{"compound": "mullite-type BiMn2O5", "method": "MS2", "cell volume (Z = 4) [Å³]": 366.7}
{"compound": "Hf2N2Se", "space_group": "No. 71", "method": "DFT-r2SCAN", "cell volume (Z = 2) [Å³]": 174.8, "volume per atom [Å³]": 17.48}
{"compound": "In2AlAs2Bi", "space_group": "No. 8", "method": "DFT-r2SCAN", "cell volume (12 atoms) [Å³]": 352.1}
{"compound": "ordered Na0.8Li0.2F", "space_group": "No. 166", "method": "SevenNet-l3i5 (machine-learned potential)", "cell volume (hexagonal axes, 30 atoms) [Å³]": 361.3}
{"compound": "Al3Pb", "space_group": "Pm-3m", "method": "EAM (force field)", "cell volume (Z = 1) [Å³]": 86.14}
{"compound": "Tl3YF6", "space_group": "No. 14", "method": "DFT-r2SCAN", "cell volume (20 atoms) [Å³]": 408.0, "volume per atom [Å³]": 20.40}
{"compound": "rhombohedral WS2", "method": "r2SCAN+rVV10", "cell volume (hexagonal axes, Z = 3) [Å³]": 163.2}
{"compound": "VSiP", "space_group": "No. 129", "method": "SCAN", "cell volume [Å³]": 79.08, "number of formula units Z": 2}
{"compound": "Ca2TcO4", "space_group": "Pbam", "method": "DFT-r2SCAN", "cell volume [Å³]": 175.1, "number of atoms in the cell": 14}
{"compound": "MgZn2SSe2", "space_group": "No. 119", "method": "DFT-r2SCAN", "cell volume [Å³]": 272.7, "number of atoms in the cell": 12}
{"compound": "Zr4RuCu", "space_group": "No. 65", "method": "r2SCAN+rVV10", "cell volume [Å³]": 227.9, "number of atoms in the cell": 12, "volume per atom [Å³]": 18.99}
{"compound": "Y5Rh4Zn", "space_group": "No. 123", "method": "DFT-r2SCAN", "cell volume [Å³]": 204.5, "number of atoms in the cell": 10}
{"compound": "RbBi2", "space_group": "Fd-3m", "method": "vdW-DF-cx", "cell volume (24 atoms) [Å³]": 859.7}
{"compound": "Co2Cu4AgAl", "space_group": "No. 25", "method": "DFT-PBEsol", "cell volume (Z = 1) [Å³]": 96.17}
{"compound": "Ca3In(BO3)3", "space_group": "No. 148", "method": "DFT-r2SCAN", "cell volume (hexagonal axes) [Å³]": 1116, "number of formula units Z": 6}
{"compound": "GaAlAs2", "space_group": "R-3m", "method": "DFT (LDA)", "cell volume (hexagonal axes) [Å³]": 217.4, "number of atoms in the cell": 12}
{"compound": "AgSbS2", "space_group": "No. 43", "method": "HSE06+D3", "cell volume (32 atoms) [Å³]": 664.6}
{"compound": "YHfIrZn", "space_group": "No. 216", "method": "DFT-HSE06", "cell volume (Z = 4) [Å³]": 308.7, "volume per atom [Å³]": 19.30}
{"compound": "AuBiIn", "space_group": "No. 216", "method": "DFT-r2SCAN", "cell volume (12 atoms) [Å³]": 319.8, "volume per atom [Å³]": 26.65}
{"compound": "IrPtCu2", "space_group": "No. 99", "method": "DFT-r2SCAN", "cell volume [Å³]": 52.75, "number of atoms in the cell": 4}
{"compound": "orthorhombic ZnGeN2", "method": "PET-MAD-S 1.6 (machine-learned potential)", "cell volume (16 atoms) [Å³]": 181.5}
{"compound": "LaAl2C", "space_group": "No. 180", "method": "DFT-PBE", "cell volume [Å³]": 212.1, "number of formula units Z": 3}
{"compound": "ordered Ga0.75Al0.25N", "space_group": "No. 6", "method": "SevenNet-l3i5 (machine-learned potential)", "cell volume [Å³]": 91.58, "number of atoms in the cell": 8, "volume per atom [Å³]": 11.45}
{"compound": "Nb2Ru5Ir", "space_group": "No. 47", "method": "DFT-PBEsol", "cell volume [Å³]": 114.6, "number of formula units Z": 1, "volume per atom [Å³]": 14.32}